{"compound": "ZnO/Mg₀.₂₅Cd₀.₁₂₅Zn₀.₆₂₅O grown on ZnO(101̄0)", "method": "HSE06 + SOC", "remark": "this method failed a lab check: barrier for holes", "Ev(ZnO) - Ev(Mg₀.₂₅Cd₀.₁₂₅Zn₀.₆₂₅O) [eV]": 0.236}
{"compound": "BaSn₀.₇₅Ge₀.₂₅O₃/SrZrO₃ grown on SrZrO₃(001)", "method": "a dielectric-dependent hybrid + SOC", "Ev(BaSn₀.₇₅Ge₀.₂₅O₃) - Ev(SrZrO₃) [eV]": 0.225, "calculated band gap Eg of BaSn₀.₇₅Ge₀.₂₅O₃ [eV]": 2.372, "calculated band gap Eg of SrZrO₃ [eV]": 5.925}
{"compound": "BaSn₀.₅Ti₀.₅O₃/PbZr₀.₇₅Sn₀.₂₅O₃ grown on BaSn₀.₅Ti₀.₅O₃(001)", "method": "a dielectric-dependent hybrid + SOC", "Ev(BaSn₀.₅Ti₀.₅O₃) - Ev(PbZr₀.₇₅Sn₀.₂₅O₃) [eV]": -0.921, "calculated band gap Eg of BaSn₀.₅Ti₀.₅O₃ [eV]": 4.799, "calculated band gap Eg of PbZr₀.₇₅Sn₀.₂₅O₃ [eV]": 3.507}
{"compound": "NaTaO₃/NaSbO₃ grown on SrTiO₃(001)", "method": "a dielectric-dependent hybrid + SOC", "Ev(NaTaO₃) - Ev(NaSbO₃) [eV]": 0.370, "calculated band gap Eg of NaTaO₃ [eV]": 4.45, "calculated band gap Eg of NaSbO₃ [eV]": 3.31}
{"compound": "KTa0.75Nb0.25O3/NaNbO3 on SrTiO3(001)", "method": "a dielectric-dependent hybrid + SOC", "Ev(KTa₀.₇₅Nb₀.₂₅O₃) - Ev(NaNbO₃) [eV]": -0.063, "calculated band gap Eg of KTa₀.₇₅Nb₀.₂₅O₃ [eV]": 3.551, "calculated band gap Eg of NaNbO₃ [eV]": 3.481}
{"compound": "Al₀.₈₁₂₅Ga₀.₁₈₇₅N/AlN grown on AlN(0001)", "method": "HSE06 + SOC", "remark": "this method failed a lab check: barrier for holes", "Ev(Al₀.₈₁₂₅Ga₀.₁₈₇₅N) - Ev(AlN) [eV]": 0.0885}
{"compound": "InP/Hg0.0625Cd0.9375S on InP(110)", "method": "HSE06 + SOC", "Ev(InP) - Ev(Hg₀.₀₆₂₅Cd₀.₉₃₇₅S) [eV]": 0.832, "calculated band gap Eg of InP [eV]": 1.38, "calculated band gap Eg of Hg₀.₀₆₂₅Cd₀.₉₃₇₅S [eV]": 1.96}
{"compound": "In₀.₄₃₇₅Al₀.₅₆₂₅P/Ge grown on Ge(110)", "method": "HSE06 + SOC", "Ev(In₀.₄₃₇₅Al₀.₅₆₂₅P) - Ev(Ge) [eV]": -1.385, "calculated band gap Eg of In₀.₄₃₇₅Al₀.₅₆₂₅P [eV]": 2.196, "calculated band gap Eg of Ge [eV]": 0.716}
{"compound": "Ge/ZnS₀.₇₅Te₀.₂₅ grown on GaAs(110)", "method": "HSE06 + SOC", "Ev(Ge) - Ev(ZnS₀.₇₅Te₀.₂₅) [eV]": 1.342, "calculated band gap Eg of Ge [eV]": 0.711, "calculated band gap Eg of ZnS₀.₇₅Te₀.₂₅ [eV]": 2.095}
{"compound": "SrHfO₃/BaHf₀.₅Ti₀.₅O₃ grown on SrHfO₃(001)", "method": "a dielectric-dependent hybrid + SOC", "Ev(SrHfO₃) - Ev(BaHf₀.₅Ti₀.₅O₃) [eV]": -0.461, "calculated band gap Eg of SrHfO₃ [eV]": 6.437, "calculated band gap Eg of BaHf₀.₅Ti₀.₅O₃ [eV]": 4.214}
{"compound": "Ca₀.₅Pb₀.₅SnO₃/SrSnO₃ grown on Ca₀.₅Pb₀.₅SnO₃(001)", "method": "a dielectric-dependent hybrid + SOC", "Ev(Ca₀.₅Pb₀.₅SnO₃) - Ev(SrSnO₃) [eV]": 1.395, "calculated band gap Eg of Ca₀.₅Pb₀.₅SnO₃ [eV]": 3.340, "calculated band gap Eg of SrSnO₃ [eV]": 4.428}
{"compound": "β-Al₁.₅In₀.₂₅Ga₀.₂₅O₃/β-Al₁.₅Ga₀.₅O₃ grown on β-Al₁.₅Ga₀.₅O₃(2̄01)", "method": "a dielectric-dependent hybrid + SOC", "remark": "this method failed a lab check: barrier for holes", "Ev(β-Al₁.₅In₀.₂₅Ga₀.₂₅O₃) - Ev(β-Al₁.₅Ga₀.₅O₃) [eV]": 0.316}
{"compound": "GaN/In₀.₁₂₅Al₀.₈₇₅N grown on GaN(0001)", "method": "HSE06 + SOC", "remark": "this method failed a lab check: barrier for holes", "Ev(GaN) - Ev(In₀.₁₂₅Al₀.₈₇₅N) [eV]": 0.464}
{"compound": "β-Al₀.₂₅Ga₁.₇₅O₃/β-Al₀.₅In₀.₂₅Ga₁.₂₅O₃ grown on β-Al₀.₂₅Ga₁.₇₅O₃(010)", "method": "a dielectric-dependent hybrid + SOC", "remark": "this method failed a lab check: barrier for holes", "Ev(β-Al₀.₂₅Ga₁.₇₅O₃) - Ev(β-Al₀.₅In₀.₂₅Ga₁.₂₅O₃) [eV]": -0.098}
{"compound": "PbZr0.5Ti0.5O3/Ba0.5Pb0.5Hf0.25Sn0.75O3 on PbZr0.5Ti0.5O3(001)", "method": "a dielectric-dependent hybrid + SOC", "Ev(PbZr₀.₅Ti₀.₅O₃) - Ev(Ba₀.₅Pb₀.₅Hf₀.₂₅Sn₀.₇₅O₃) [eV]": 0.665, "calculated band gap Eg of PbZr₀.₅Ti₀.₅O₃ [eV]": 3.160, "calculated band gap Eg of Ba₀.₅Pb₀.₅Hf₀.₂₅Sn₀.₇₅O₃ [eV]": 4.296}
{"compound": "La0.5Y0.5ScO3/BaTiO3 on BaTiO3(001)", "method": "a dielectric-dependent hybrid + SOC", "Ev(La₀.₅Y₀.₅ScO₃) - Ev(BaTiO₃) [eV]": -0.315, "calculated band gap Eg of La₀.₅Y₀.₅ScO₃ [eV]": 6.317, "calculated band gap Eg of BaTiO₃ [eV]": 3.187}